Simulation summary

According to r2SCAN, In3BP4 in R3m has a volume of the conventional unit cell (hexagonal axes) of 535.2 Å³, a number of atoms in the cell of 24 and a volume per atom of 22.30 Å³. According to PET-OMat-S (machine-learned potential), Hg4S3Te in P-4m2 has a unit cell volume of 234.5 Å³, a number of formula units Z of 1 and a volume per atom of 29.31 Å³.